titanium vanadium indium carbide (TiVInC) (space group P3̄m1)
functional: PBEsol+DMFT
electronic heat capacity coefficient: 7.488 mJ/(mol K²)

Nb₂C (niobium hemicarbide) (space group P3̄m1), +1.5% biaxial strain in the (10-10) plane
functional: PBEsol+DMFT
electronic heat capacity coefficient: 2.829 mJ/(mol K²)
measured: unstrained NbC0.5 (alloy, orthorhombic): Sommerfeld coefficient = 0.839 mJ/(mol K²)

vanadium aluminum germanide (V₆AlGe) (space group Pm3̄)
functional: PBEsol+DMFT
electronic heat capacity coefficient: 62.696 mJ/(mol K²)

VWMoMn intermetallic (space group P4₂/mmc)
functional: PBEsol+DMFT
electronic heat capacity coefficient: 4.856 mJ/(mol K²)

Hf₄ZrCo₅ intermetallic (space group P4/mmm), (1 1 0) slab, 6.6 Å film
functional: PBEsol+DMFT
electronic heat capacity coefficient: 22.55 mJ/(mol K²)

Co₂Ni₃Ag intermetallic (space group P4/mmm)
functional: PBEsol+DMFT
electronic heat capacity coefficient: 154.74 mJ/(mol K²)

palladium silver arsenide (Pd₂AgAs) (space group Fm3̄m), on the lattice of Pd2AgSb
functional: PBEsol+DMFT
electronic heat capacity coefficient: 3.876 mJ/(mol K²)

Ca₂RuPt₃ intermetallic (space group R3̄m)
functional: PBEsol+DMFT
electronic heat capacity coefficient: 15.666 mJ/(mol K²)

tantalum tungsten molybdenum phosphide (TaWMo₂P₄) (space group Amm2)
functional: PBEsol+DMFT
electronic heat capacity coefficient: 7.480 mJ/(mol K²)

Ti₃CuAl₂ intermetallic (space group P2/m), (0 0 1) slab, 6.8 Å film
functional: PBEsol+DMFT
electronic heat capacity coefficient: 20.478 mJ/(mol K²)

Fe2InB2 (space group Cmmm), on the lattice of Fe2AlB2
functional: PBEsol+DMFT
electronic heat capacity coefficient: 23.755 mJ/(mol K²)

NbMoRuCo (space group F-43m), -2.4% uniaxial strain along [111]
functional: PBEsol+DMFT
electronic heat capacity coefficient: 17.716 mJ/(mol K²)

Ca2CuS3 (space group Immm)
functional: PBEsol+DMFT
electronic heat capacity coefficient: 1.656 mJ/(mol K²)

TaVGe (space group Pnma)
functional: PBEsol+DMFT
electronic heat capacity coefficient: 4.014 mJ/(mol K²)

calcium copper iron germanide (CaCuFeGe₂) (space group I4̄m2)
functional: PBEsol+DMFT
remark: not the ground state
electronic heat capacity coefficient: 31.175 mJ/(mol K²)

BaIrRhGa5 (space group C2/m)
functional: PBEsol+DMFT
electronic heat capacity coefficient: 7.344 mJ/(mol K²)

ScNi₂Ga₇ intermetallic (space group I4/mmm), on the lattice of ScPt2Ga7
functional: PBEsol+DMFT
electronic heat capacity coefficient: 7.85 mJ/(mol K²)

scandium silver vanadium sulfide (Sc₃Ag₃VS₈) (space group R3̄m), on the lattice of Sc3Ag3VSe8
functional: PBEsol+DMFT
electronic heat capacity coefficient: 79.50 mJ/(mol K²)

pentlandite-type Co₉Se₈
functional: PBEsol+DMFT
electronic heat capacity coefficient: 28.14 mJ/(mol K²)

Pt₂NiGa intermetallic (space group P4/mmm)
functional: PBEsol+DMFT
electronic heat capacity coefficient: 17.652 mJ/(mol K²)

zirconium titanium vanadium nitride (ZrTi₂VN₄) (space group R3̄m), (112̄0) slab, 4.5 Å film
functional: PBEsol+DMFT
electronic heat capacity coefficient: 12.240 mJ/(mol K²)

Pt₆Ni₂Al intermetallic (space group C2/m)
functional: PBEsol+DMFT
electronic heat capacity coefficient: 33.678 mJ/(mol K²)

chromium niobium tungsten nitride (CrNbWN₃) (space group P3m1)
functional: PBEsol+DMFT
remark: not the ground state
electronic heat capacity coefficient: 21.714 mJ/(mol K²)

LiIrNiGa intermetallic (space group Imm2)
functional: PBEsol+DMFT
electronic heat capacity coefficient: 4.080 mJ/(mol K²)